First-principles data

Q: What does r2SCAN give for Fe5Ga2Si (iron gallium silicide) (I4/mmm) (species: H2O)?
A: The negative of the reaction energy for H2O uptake is 1.87 eV per molecule and the first-step gravimetric H2O capacity is 1.6 %.

Task: estimate the PBEsol result for Cl substituting for Se (next to 4 Cr) in MgCr5Se8 (I-4m2) (1 in 16).
Answer: lattice parameter a 7.444 Å, cell length c 10.55 Å, mean dopant-site bond length (CN = 4) 2.537 Å and change in average atomic volume 0.246 %

Task: estimate the r2SCAN result for Ba2Ga3Sn (Fmmm).
Answer: Ba 5d PDOS at EF (states/eV/Ba atom) 0.41, Ga 4s PDOS at EF (states/eV/Ga atom) 0.003, Ga 4p PDOS at EF (states/eV/Ga atom) 0.22, Sn 5s PDOS at EF (states/eV/Sn atom) 0.006 and Sn 5p PDOS at EF (states/eV/Sn atom) 0.22

Task: estimate the r2SCAN result for YTiP (yttrium titanium phosphide) (P4/nmm).
Answer: maximum atomic magnetic moment μ_max 0.18 μ_B, magnetisation μ0M 0.11 T, abs((N_↑ − N_↓)/(N_↑ + N_↓)) at EF 5 % and magnetic energy difference ΔE = E_other − EFM (lowest-energy other order) 7 meV per magnetic atom

Q: What does r²SCAN with HSE06 band edges give for a vacancy on the Ta sublattice (V_Ta) in β-TaON (P21/c) (in the growth limit that most favours this defect)?
A: The defect formation energy at mid-gap is 8.56 eV.

Task: estimate the r2SCAN result for V4W3Rh intermetallic (Pmmm).
Answer: Drude plasma frequency 4.88 eV, vF,rms 4.51 ×10⁵ m/s, ρ0 × λ 10.5 ×10⁻¹⁶ Ω m², ħω_p,min 4.60 eV, maximum Drude plasma frequency 5.15 eV and figure of merit ρλ along the optimal transport axis 9.25 ×10⁻¹⁶ Ω m²

Q: What does r2SCAN give for Sc3As2 (scandium arsenide) (Pnma)?
A: The plasma energy ħω_p is 1.8 eV, the root-mean-square Fermi velocity is 0.21 ×10⁶ m/s, the logarithmic average phonon frequency ω_log is 20 meV, the α²F(ω)/ω-weighted RMS phonon energy is 23 meV, the electron-phonon coupling constant λ times mean square phonon energy is 130 meV² and the median phonon energy weighted by α²F(ω)/ω is 22 meV.

Task: estimate the HSE06 result for La4S2TeSeH4 (C2/m) (+1.6% biaxial strain in the (001) plane).
Answer: calculated bandgap 2.79 eV

Q: What does r²SCAN+rVV10 give for C9H4N3OSTl (P21/c)?
A: The me* along b is 2.4 m₀, the electron effective mass at 3° from c* is 6.9 m₀ and the electron effective mass at 3° from the a axis is 45 m₀.

Q: What does r²SCAN+U give for MnGe2O6 (P42/mnm)?
A: The density of states effective mass for electrons is 3.0 m₀, the effective density of states in the conduction band at 300 K is 1.3e+20 cm⁻³, the energy distance to the next-lowest conduction band with the same spin orientation is 0.00 eV, the ΔE from CBM to opposite-spin CBM is 0.64 eV, the valence-band hole effective mass is 1.5 m₀ and the density of states effective mass of holes is 0.95 m₀.

Task: estimate the r2SCAN result for Ba5CaMg6 intermetallic (Immm) (remark: metallic, and in good metals electrons carry most of the heat).
Answer: bulk-to-shear modulus ratio 1.72, vl 3.22 km/s, transverse speed of sound 1.84 km/s, vm 2.05 km/s, Debye temp. 178 K and minimum lattice contribution to the thermal conductivity 0.33 W/(m·K)

Q: What does r²SCAN+U+rVV10 give for SnVF2 (tin vanadium fluoride) (C2/m)?
A: The Vzz at the F nucleus is -3.80 ×10²¹ V/m² and the EFG asymmetry parameter η at the F site is 0.12.

Q: What does r²SCAN+U and HSE06 give for Y2FeCrO6 (yttrium iron chromium oxide) (P21/c)?
A: The static εr is 20.0.

Q: What does r2SCAN give for beta-NaFeO2-type InLiS2?
A: The maximum longitudinal piezoelectric stress coefficient is 0.37 C m⁻², the largest longitudinal piezoelectric charge coefficient is 7.8 pC/N, the max. shear d coefficient is 11.9 pC/N, the magnitude of dh is 0.4 pC/N, the maximum longitudinal piezoelectric voltage coefficient is 105 mV m/N and the largest electromechanical coupling k_t² is 2.6 %.

Task: estimate the r2SCAN result for EuHfF7 (europium hafnium fluoride) (P21).
Answer: hull distance 18 meV/atom, cohesive energy of the solid 5.66 eV per atom, mass per unit volume 5.35 g/cm^3 and formation energy per atom including spin-orbit coupling -4.029 eV per atom

Task: estimate the HSE06 + spin-orbit coupling result for CB electrons in Na2Mg2RuH8 (sodium magnesium ruthenium hydride) (Pbam).
Answer: Seebeck coefficient at 300 K and a carrier concentration of 1e+18 cm⁻³ -583 uV/K, Seebeck coefficient at 300 K and a carrier concentration of 1e+19 cm⁻³ -385 uV/K, Seebeck coefficient at 300 K and a carrier concentration of 1e+20 cm⁻³ -191 uV/K and Seebeck coefficient at 300 K and a carrier concentration of 1e+21 cm⁻³ -47 uV/K